According to r²SCAN+U, Nb2CrBa3O9 [#164] has a magnetic moment of 0.13 μ_B/atom. According to vdW-DF3-opt2, IrNb3 [#223] has a magnetic moment of 0.00 μ_B/atom. At the r2SCAN level, TiYF6 [#225] (under biaxial strain of -1% in the (110) plane) shows a magnetic moment of 0.12 μ_B/atom. At the vdW-DF2 level, the (101) surface of U2O2Te [#139] (thickness t = 3.7 Å) shows a magnetic moment of 1.19 μ_B/atom.